Computed values

Calculations on SrHgBe2F8 in C2/m with r2SCAN meta-GGA yield an electric field gradient (EFG) V_zz at strontium nuclei of -10.9 ×10²¹ V/m², an asymmetry parameter η of the Sr EFG tensor of 0.01, a Sr quadrupolar coupling constant C_Q (absolute value) of 80.7 MHz, a highest Sr NQR frequency of 13.5 MHz, an electric field gradient (EFG) V_zz at beryllium nuclei of 0.13 ×10²¹ V/m² and an asymmetry parameter η of the Be EFG tensor of 0.81. With r2SCAN meta-GGA, we obtain for Mg9In2Bi in P4/mmm an electric field gradient (EFG) V_zz at indium nuclei of -1.39 ×10²¹ V/m², an asymmetry parameter η of the In EFG tensor of 0.00, an In quadrupolar coupling constant C_Q (absolute value) of 26.0 MHz, a highest In NQR frequency of 4.33 MHz, an electric field gradient (EFG) V_zz at bismuth nuclei of 3.70 ×10²¹ V/m² and an asymmetry parameter η of the Bi EFG tensor of 0.00. Calculations on PrFe4As12 in Im-3 with r2SCAN meta-GGA yield an electric field gradient (EFG) V_zz at praseodymium nuclei of 0.00 ×10²¹ V/m², an electric field gradient (EFG) V_zz at iron nuclei of 2.89 ×10²¹ V/m², an asymmetry parameter η of the Fe EFG tensor of 0.00, an electric field gradient (EFG) V_zz at arsenic nuclei of -15.2 ×10²¹ V/m², an asymmetry parameter η of the As EFG tensor of 0.39 and an As quadrupolar coupling constant C_Q (absolute value) of 114 MHz. With r2SCAN meta-GGA, we obtain for Na₈GeP₄ in #227 an electric field gradient (EFG) V_zz at germanium nuclei of 0.00 ×10²¹ V/m², an electric field gradient (EFG) V_zz at phosphorus nuclei of 9.32 ×10²¹ V/m² and an asymmetry parameter η of the P EFG tensor of 0.00. With r2SCAN+U, we obtain for Al₂PuCmO₆ in #8 an electric field gradient (EFG) V_zz at aluminum nuclei of 0.27 ×10²¹ V/m², an asymmetry parameter η of the Al EFG tensor of 0.12, an Al quadrupolar coupling constant C_Q (absolute value) of 0.961 MHz and a highest Al NQR frequency of 0.287 MHz. With r2SCAN+rVV10, we obtain for Ba₄GeI₃ in #13 an electric field gradient (EFG) V_zz at germanium nuclei of 0.95 ×10²¹ V/m², an asymmetry parameter η of the Ge EFG tensor of 0.81, a Ge quadrupolar coupling constant C_Q (absolute value) of 4.48 MHz and a highest Ge NQR frequency of 0.706 MHz. With r2SCAN+rVV10, we obtain for ordered Cs₁.₅Rb₀.₅AuP in #6 an electric field gradient (EFG) V_zz at rubidium nuclei of -2.82 ×10²¹ V/m², an asymmetry parameter η of the Rb EFG tensor of 0.64, a Rb quadrupolar coupling constant C_Q (absolute value) of 9.09 MHz and a highest Rb NQR frequency of 4.85 MHz. Calculations on La₂NiPd₃Al₂ in #156 with r2SCAN meta-GGA yield an electric field gradient (EFG) V_zz at nickel nuclei of 4.36 ×10²¹ V/m², an asymmetry parameter η of the Ni EFG tensor of 0.00, a Ni quadrupolar coupling constant C_Q (absolute value) of 17.1 MHz and a highest Ni NQR frequency of 8.53 MHz. With r2SCAN+rVV10, we obtain for huangite CaAl₆(SO₄)₄(OH)₁₂ an electric field gradient (EFG) V_zz at calcium nuclei of -3.19 ×10²¹ V/m², an asymmetry parameter η of the Ca EFG tensor of 0.00, a Ca quadrupolar coupling constant C_Q (absolute value) of 3.15 MHz, a highest Ca NQR frequency of 0.675 MHz, an electric field gradient (EFG) V_zz at aluminum nuclei of 2.54 ×10²¹ V/m² and an asymmetry parameter η of the Al EFG tensor of 0.07. Calculations on (C₄H₆O₄)(CH₄N₂S)₂ in #2 with r2SCAN+rVV10 yield an electric field gradient (EFG) V_zz at sulfur nuclei of 21.6 ×10²¹ V/m², an asymmetry parameter η of the S EFG tensor of 0.37, a S quadrupolar coupling constant C_Q (absolute value) of 36.3 MHz and a highest S NQR frequency of 18.6 MHz. Calculations on Sr₂PtCu₃As₄ in #115 with r2SCAN meta-GGA yield an electric field gradient (EFG) V_zz at strontium nuclei of 0.88 ×10²¹ V/m², an asymmetry parameter η of the Sr EFG tensor of 0.06, a Sr quadrupolar coupling constant C_Q (absolute value) of 6.50 MHz and a highest Sr NQR frequency of 1.08 MHz. With r2SCAN meta-GGA, we obtain for ZnPdF₅ in #15 an electric field gradient (EFG) V_zz at zinc nuclei of -2.87 ×10²¹ V/m², an asymmetry parameter η of the Zn EFG tensor of 0.76, a Zn quadrupolar coupling constant C_Q (absolute value) of 8.48 MHz and a highest Zn NQR frequency of 2.33 MHz.